Simulation summary

Calculations on trigonal Co2Zn2Ge (P-3m1) with r2SCAN-L yield a conventional cell volume (5 atoms) of 67.64 Å³.
Calculations on orthorhombic Y6Pd2Au (Immm) with r²SCAN yield a unit cell volume (36 atoms) of 931.7 Å³.